Within r2SCAN + SOC, AlGeS [R-3m, #166] is found to have a valence spin splitting of 0.00 meV, a valence spin splitting coefficient α of 0.00 eV Å, a conduction spin splitting of 0.00 meV and a conduction spin splitting coefficient α of 0.00 eV Å.

SnGa$_2$Pd$_2$Sc [P-3m1, #164] was studied in r2SCAN meta-GGA, where its colour CIELAB (L*) equals 82, its colour CIELAB (a*) equals -1, its colour CIELAB (b*) equals 9 and its colour CIELAB (C*) equals 9.

AlLiSi$_4$O$_{10}$ petalite was studied in r2SCAN meta-GGA, where its formation energy equals -3.0 eV per atom. In the lab, AlLiSi4O10 (petalite) shows a formation enthalpy of -4886.5 kJ/mol (298.15 K).

Within DSH+SOC, strontium aluminum niobate [I4/m, #87] (-2.4% uniaxial strain parallel to [110]) is found to have a computed band gap of 5.8 eV.

Within r2SCAN+rVV10, MgTl$_3$Li$_3$Cl$_8$ [R-3m, #166] is found to have an electrons per atom (filled shells, Tl 6s) of 1.9, a band centre from the valence band top (filled shells, Tl 6s) of -3.42 eV, an electrons per atom (filled shells, Tl 6p) of 0.8, an electrons per atom (filled shells, Cl 3p) of 5.6 and a band centre from the valence band top (filled shells, Cl 3p) of -2.06 eV.

Within HSE06 hybrid DFT, B20 AlPt [P2$_1$3, #198] is found to have a lowest optical phonon at the zone centre (negative if imaginary) of 96.12 cm⁻¹.

Within r2SCAN+rVV10 with HSE06 band edges, an In vacancy (VIn) in In$_2$Ca$_3$As$_4$ [Pnnm, #58] (optimal growth conditions for forming the defect) (remark: further charges may be stable) is found to have a formation energy with Fermi level in mid gap of 1.60 eV.

Sn12PoS23 [P1] was studied in HSE06+D3, where its computed band gap equals 0.9 eV.

Al$_5$CuTe$_8$ [C2, #5] was studied in r2SCAN+rVV10, where its shear modulus equals 22.6 GPa, its Young's modulus equals 56.5 GPa, its Poisson ratio equals 0.25, its density equals 4.80 g/cm³, its hydrostatic bulk modulus equals 37.9 GPa and its universal anisotropy index equals 0.75.

TiScBa$_2$S$_6$ [R-3m, #166] was studied in r2SCAN meta-GGA, where its interband ε2 (3 eV) equals 4.5 and its interband ε2 (5 eV) equals 3.8.

Pt3Au2In8 [Cmmm] was studied in r2SCAN meta-GGA, where its computed band gap with spin-orbit coupling equals 0.00 eV.

scandium tantalate [Pnc2, #30] was studied in r2SCAN meta-GGA, where its highest mode slope equals 4.0 cm-1/GPa, its highest mode Gruneisen parameter equals 0.86, its least Gruneisen parameter of modes from 50 cm-1 equals -2.01 and its bulk modulus equals 185 GPa.

Zn$_2$Ir$_2$Co$_2$ZrHf [P-4m2, #115] was studied in r2SCAN meta-GGA, where its field gradient Vzz (Hf) equals -1.15 ×10²¹ V/m², its quadrupole coupling size (Hf) equals 93.4 MHz, its highest NQR line (Hf) equals 19.8 MHz, its field gradient Vzz (Zr) equals -0.53 ×10²¹ V/m² and its field gradient's asymmetry (Zr) equals 0.26.

Within r2SCAN meta-GGA, Co$_9$WTa$_2$ [R3m, #160] (biaxial ε$_∥$ = +1%, (10-10) plane) is found to have a lattice constant c of 18.69 Å, a density of 12.77 g/cm³, a mean distance to the nearest neighbour of 2.462 Å, a shortest distance from Ta to its first shell of neighbours of 2.536 Å, a longest distance from Ta to its first shell of neighbours of 2.614 Å and a strain normal to the (10-10) plane of -0.711 %.

BiCdNpO6 [P-31c] was studied in r2SCAN meta-GGA, where its energy above hull equals 103 meV/atom, its cohesive energy equals 4.68 eV/atom, its density equals 8.12 g/cm³ and its formation energy with spin-orbit coupling equals -1.909 eV/atom.

indium(III) antimonide [P4/nmm, #129] (in the InBi lattice) was studied in DFT-LDA, where its lowest optical phonon at the zone centre (negative if imaginary) equals 43.96 cm⁻¹.

Nd3Ga3Ge2O10S3 [P-62c] was studied in HSE06 hybrid DFT, where its formation energy equals -2.2 eV per atom.

Within HSE06 hybrid DFT, PdSb$_2$O$_6$ [P321, #150] is found to have a computed band gap of 0.2 eV.

Within HSE06 hybrid DFT, barium hexafluorotitanate [Fm-3m, #225] is found to have a computed band gap of 7.2 eV.

Within DFT (PBEsol), ZrMg$_6$S$_8$ [Fm-3m, #225] (remark: without LO-TO splitting) is found to have a highest zone-center phonon of 357 cm⁻¹.

Within r2SCAN meta-GGA, Ga$_3$V$_4$Sc$_2$C$_3$ [C2/c, #15] is found to have a site moments (Sc) of 0.05 μB.

Zr$_6$C$_5$ [C2/m, #12] was studied in r2SCAN meta-GGA, where its mean Bader charge (Zr) equals 1.76 e and its mean Bader charge (C) equals -2.11 e.

Within r2SCAN meta-GGA, a TaAg$_{24}$Sb$_7$S$_{32}$(0 1 0) slab [Cm, #8] (remark: perhaps lowered by a distortion) is found to have a surface energy of 0.4 J/m².

Within r2SCAN + SOC, free carriers (electrons) in Li$_2$SeO$_4$·H$_2$O [P2$_1$, #4] is found to have a Seebeck coefficient at 300 K (doping 1e+18 per cm³) of -448 μV/K, a Seebeck coefficient at 300 K (doping 1e+19 per cm³) of -255 μV/K, a Seebeck coefficient at 300 K (doping 1e+20 per cm³) of -94 μV/K and a Seebeck coefficient at 300 K (doping 1e+21 per cm³) of -20 μV/K.